First-principles data

- LaMg3Ni [P21/m, monoclinic]: r2SCAN bare Drude plasma energy 3.11 eV, lowest principal unscreened plasma frequency 2.63 eV, lowest plasmon energy 11.05 eV, quasi-static Q_LSPR (−ε1/ε2) at 633 nm 0.50, absorptance averaged over the solar spectrum in the opaque limit 34 %, fraction of daylight transmitted by a 10-nm-thick film 23 %
- NaPuVBr6 [P-31c, trigonal]: r2SCAN+U minimum V–Br interatomic distance 2.67 Å, minimum Pu–Br interatomic distance 2.89 Å, minimum Na–Br interatomic distance 3.01 Å
- ZrSeS [P3m1]: HSE06 + SOC intrinsic σ/τ at 600 K 0.00010 ×10¹⁸ per Ω m s, intrinsic σ/τ at 900 K 0.0094 ×10¹⁸ per Ω m s
- Y4RhIn [F-43m]: r2SCAN occupation n_5p per In atom 2.4, occupied In 5p band centre relative to EF -2.08 eV
- HfSeS [C2/m, monoclinic]: r2SCAN+rVV10 hole effective mass along the b axis 0.16 m_e, valence-band hole effective mass at an angle of 4° to the reciprocal axis c* 0.47 m_e, hole eff. mass (4° from a) 2.8 m_e
- alpha-PbO2-type tin dioxide, hole carriers: r2SCAN + SOC Seebeck coefficient (1e+18 cm⁻³ doping, 600 K) 902 μV/K, Seebeck coefficient (1e+19 cm⁻³ doping, 600 K) 704 μV/K, Seebeck coefficient (1e+20 cm⁻³ doping, 600 K) 505 μV/K, Seebeck coefficient (1e+21 cm⁻³ doping, 600 K) 309 μV/K
- Ti3Nb2B6 [Cmmm, orthorhombic]: r2SCAN Vzz at the Nb nucleus -3.90 ×10²¹ V/m², η of the EFG at Nb 0.79, Nb quadrupolar coupling constant CQ (absolute value) 30.2 MHz, max. NQR freq. (Nb) 4.77 MHz
- LaBiO4 [P21/c, monoclinic], at 600 K: r2SCAN cubic anharmonic force as a percentage of the harmonic force at classical thermal displacements 22, percentage share of four-phonon interactions in the scattering of heat-conducting phonons 11, percentage contribution of tunneling to thermal conductivity 24
- Sr2SnGe [Amm2, orthorhombic]: r2SCAN stiffness matrix element C11 73.3 GPa, stiffness matrix element C12 23.1 GPa, stiffness matrix element C13 20.9 GPa, stiffness matrix element C22 76.8 GPa, stiffness matrix element C23 20.6 GPa, stiffness matrix element C33 71.5 GPa
- CsHf4Ta2N9 [P-1, triclinic], (001) slab: r2SCAN specific surface energy 0.26 J/m²
- Cs2K3TlI6 [C2/m]: r2SCAN+rVV10 occupation n_6p per Tl atom 0.9, occupation n_5p per I atom 5.7, DOS-weighted average of E − E_VBM over occupied I 5p states -0.84 eV
- Ca2SeH2 [P-3m1, trigonal]: PBEsol ΔHf -1.15 eV atom⁻¹